{"formula": "BaAlAs2O8", "sg": "P-3m1", "xc": "r2SCAN meta-GGA", "heat of formation [eV/atom]": -2.01}
{"formula": "tetragonal Ni₃Fe₇", "sg": "P4/mmm", "case": "double counting: fixed, bands: pbesol, kelvin: 600", "xc": "PBEsol+DMFT at 600 K with a fixed double counting", "proportion of states on the magnetic ions at the poorer edge of the DMFT band gap, defined as 0 if the gap is absent or set by a broad band [%]": 0.00}
{"formula": "trigonal Bi₂CaSr₂", "sg": "P3̄m1", "xc": "r²SCAN+rVV10", "single-axis rms displacement u_rms (Sr, 0 K) [Å]": 0.048, "single-axis rms displacement u_rms (Ca, 0 K) [Å]": 0.063, "single-axis rms displacement u_rms (Bi, 0 K) [Å]": 0.038}
{"formula": "monoclinic Ga₂O₃", "case": "(N_O–S_O) defect complex", "xc": "PBE0", "remark": "N_O–S_O(+5) may not be converged; the host may rearrange around N_O–S_O(+5); S_O(+4) may not be converged; the host may rearrange around S_O(+4)", "binding energy of the complex (> 0 is attractive) for N_O¹⁺ + S_O⁴⁺ → (N_O-S_O)⁵⁺ [eV]": 0.85}
{"formula": "BiSbSTe2", "sg": "C2/m", "xc": "SevenNet-0+D3(BJ) (machine-learned potential)", "volume per atom [Å³/atom]": 30.1}
{"formula": "tetragonal In₂ZnS₄", "sg": "I4̄2m", "xc": "r2SCAN meta-GGA", "compression modulus [GPa]": 39}
{"formula": "monoclinic Nb₅Se₃S", "sg": "Cm", "xc": "MACE-MPA-0 (machine-learned potential)", "lowest optical phonon frequency at Γ (imaginary shown as negative) [cm-1]": 79.30}
{"formula": "Zr2Si2SeS", "sg": "P4mm", "xc": "r2SCAN meta-GGA", "volume per atom [Å³/atom]": 17.9}